Ag2TeSeS2 [Cc] by r²SCAN+rVV10 => conduction-band density-of-states effective mass 0.86 m0, conduction-band effective DOS at room temperature 2e+19 cm⁻³, energy difference between the first and second conduction bands 0.15 eV, m$_{h}$* 1.3 m0, effective hole mass for density of states calculations 2.8 m0, hole effective density of states (Nv) at room temperature 1.1e+20 cm⁻³
Ag2Ga3Al3 [C2/m] by DFT-r2SCAN => formation energy 0.12 eV atom⁻¹
Au$_{3}$In on AlGaN$_{2}$(0001) by r²SCAN with HSE06 band edges (remark: this method failed its lab check) => n-type SBH 1.72 eV, p-type SBH 2.47 eV
InMg$_{2}$AgS$_{4}$(001) slab [I$\bar{4}$2m], top layer half a plane of AgIn, then 2 S, from the bulk band edges by DFT-HSE06 => surface ionization potential 7.50 eV
CuRb$_{2}$Br$_{5}$ [I4mm] by r²SCAN+rVV10 shifted to the HSE06 gap => long-wavelength index of refraction 3.07, ε$_{∞}$ 9.43, refractive index at 589 nm 1.07, long-wavelength refractive-index anisotropy 1.242, double refraction for 589 nm light 0.537, absorption threshold for vertical transitions at α = 1 μm⁻¹ 1.00 eV
Ni$_{2}$PdPt$_{2}$Fe$_{5}$ [P4/mmm] by DFT-PBEsol => calculated E$_{g}$ 0.00 eV
ThSi2 [P6/mmm] by DFT-r2SCAN => ω$_{p}$ 5.45 eV, root-mean-square Fermi velocity 7.50 ×10⁵ m/s, product of electrical resistivity ρ and carrier mean free path λ 13.0 ×10⁻¹⁶ Ω m², ħω_p,min 4.34 eV, largest intraband plasma frequency 5.93 eV, ρλ along the most favorable axis 11.4 ×10⁻¹⁶ Ω m²
Ga2NP [Cm], (010) surface, 7.0 Å film by DFT-PBEsol => surface energy per unit area 0.68 J/m^2
BiAuCa [F$\bar{4}$3m] by PBEsol+SOC => plasma frequency 1.9 eV, root-mean-square Fermi velocity 0.62 ×10⁶ m/s, logarithmic moment ω$_{ln}$ of the Eliashberg function 9.3 meV, λ-weighted rms phonon frequency √⟨ω²⟩ 12 meV, EPC constant λ × second moment of the phonon energy ⟨ω²⟩ 12 meV², phonon energy at which the cumulative electron-phonon coupling λ(ω) reaches half its total 11 meV
Sn$_{2}$TlCl$_{5}$ [I4/mcm] by DFT-r2SCAN => E$_{g}$ (r2SCAN, no SOC) 3.20 eV
Sr(NO$_{2}$)$_{2}$·H$_{2}$O [P2$_{1}$] by DFT-r2SCAN => elastic constant C$_{44}$ 15.2 GPa, elastic constant C$_{55}$ 15.4 GPa, elastic constant C$_{66}$ 24.1 GPa, elastic constant C$_{15}$ 2.5 GPa, elastic constant C$_{25}$ 1.6 GPa, elastic constant C$_{35}$ 0.0 GPa
BiCa$_{2}$K$_{2}$P [P4mm] by r²SCAN shifted to the HSE06 gap+SOC => calculated absorption onset relative to the band gap 0.29 eV, absorption threshold for vertical transitions at α = 10 μm⁻¹ 2.33 eV, direct contribution to the absorption coefficient at 589 nm 5.4 per μm, ideal solar conversion efficiency of a 0.5 micron thick PV cell without phonon-assisted absorption 25.9 %